Simulation summary

With r2SCAN, we obtain for LuCoB4 [Pbam] a unit-cell volume of 216.2 Å³ and a number of formula units Z of 4.

Calculations on MgTlO₆I [P312] with HSE06 yield a volume of the conventional unit cell of 108.2 Å³, a number of atoms in the cell of 9 and a volume per atom of 12.03 Å³.

With SCAN, we obtain for InAlP2 [I-42d] a volume of the conventional unit cell (16 atoms) of 363.7 Å³.

With r2SCAN, we obtain for AuBe [Pm3̄m] a unit cell volume of 25.56 Å³ and a number of atoms in the cell of 2.

Calculations on Au₃TaTe₄ [P4̄3m] with r²SCAN+rVV10 yield a unit cell volume of 239.7 Å³ and a number of formula units Z of 1.

Calculations on In4NSbPAs [Cm] with r2SCAN yield a cell volume V of 405.5 Å³ and a number of formula units Z of 2.

With PET-OMat-S (machine-learned potential), we obtain for Ru₃Co₂Rh₃ [Pmm2] a volume of the conventional unit cell (Z = 1) of 105.5 Å³ and a volume per atom of 13.19 Å³.

Calculations on AlSb [F4̄3m] with rSCAN yield a unit cell volume of 234.8 Å³ and a number of atoms in the cell of 8.

Calculations on CaV₂O₆ [C2/m] with r2SCAN yield a cell volume V (Z = 2) of 255.1 Å³.

With r2SCAN, we obtain for Sr₂ZrNbO₆ [P4/mmm] a volume of the unit cell of 137.2 Å³ and a number of formula units Z of 1.

With r²SCAN+rVV10, we obtain for CaC2-I [I4/mmm] a conventional cell volume (6 atoms) of 94.74 Å³.

With PBEsol, we obtain for Pb₂BiTaO₆ [I4/m] a unit cell volume of 299.8 Å³ and a number of formula units Z of 2.

Calculations on GaMo₄Se₄S₄ [F4̄3m] with r2SCAN yield a unit cell volume of 1034 Å³ and a number of atoms in the cell of 52.

Calculations on Bi₂TeS₂ [R3m] with r²SCAN+rVV10 yield a cell volume V (hexagonal axes, 15 atoms) of 432.9 Å³.

Calculations on CCl3F3Ge [C2/m] with HSE06+D3 yield a unit-cell volume (32 atoms) of 733.4 Å³.

With r²SCAN+rVV10, we obtain for NbFeNiAs [P2₁/m] a volume of the unit cell (Z = 8) of 431.0 Å³.

Calculations on In₃Ga₃AsN₅ [Pm] with r2SCAN yield a cell volume (24 atoms) of 373.6 Å³.

Calculations on Tl₂₄MgZn₇Cl₄₀ [I4̄m2] with HSEsol yield a volume of the conventional unit cell of 3953 Å³ and a number of formula units Z of 2.

Calculations on tetragonal Na₃SbS₄ [P4̄2₁c] with HSEsol yield a unit cell volume of 362.6 Å³ and a number of atoms in the cell of 16.

With PBEsol, we obtain for CaBiSe₂Br [C2/m] a unit cell volume of 588.8 Å³, a number of formula units Z of 4 and a volume per atom of 29.44 Å³.

With r²SCAN+rVV10, we obtain for Cd₄GeSe₆ [Cc] a volume of the unit cell (44 atoms) of 1162 Å³.

Calculations on GdCuAl₄Ge₂ [R3̄m] with PET-OMat-S (machine-learned potential) yield a unit-cell volume (hexagonal axes, Z = 3) of 462.7 Å³.

Calculations on Mg6SnSiO2 [P4/mmm] with r2SCAN yield a volume of the conventional unit cell of 154.3 Å³ and a number of formula units Z of 1.

With LDA, we obtain for Sn3Se2Te [C2/c] a cell volume of 665.9 Å³ and a number of atoms in the cell of 24.